Calculated properties

r²SCAN+rVV10 gives FrInP2S7 (C2, #5) a hole mass (along b) of 0.90 m_e, a hole mass (at 11° from the normal to the bc plane) of 2.1 m_e and a hole mass (at 11° from c) of 5.4 m_e.

r²SCAN+rVV10 predicts that C10H2F4 (P21/c) has a hole mass (along b) of 3.4 m_e, a hole mass (at 20° from c) of 3.5 m_e and a hole mass (at 17° from [101]) of 5.8 m_e.

r²SCAN+rVV10 gives C20H18N2O8 (P-1) a hole mass (at 15° from [11−1]) of 8.4 m_e, a hole mass (at 34° from a) of 19 m_e and a hole mass (at 13° from [1−10]) of 31 m_e.

r²SCAN+U+rVV10 gives Cs2MgVCl6 (P-3m1, #164) a hole mass (in the ab plane) of 26 m_e.

r2SCAN meta-GGA predicts that BaPbCd2F8 (I-4m2) has a hole mass (in the ab plane) of 1.7 m_e.

r²SCAN+rVV10 gives RbLiZnCl4 (P2_1/m, #11) a hole mass (along b) of 0.69 m_e and a hole mass (along a) of 14 m_e.

r²SCAN+rVV10 gives Cs3La2PuS6 (C2/m, #12) a hole mass (along a) of 46 m_e.

r²SCAN+U gives TlSr2MnO5 (P4/mmm, #123) a hole mass (in the ab plane) of 1.8 m_e and a hole mass (along c) of 13 m_e.